DFT results

r2SCAN meta-GGA predicts that lead(IV) sulfide (space group #140) has a cell volume V of 285.9 Å³ and a number of formula units Z of 4.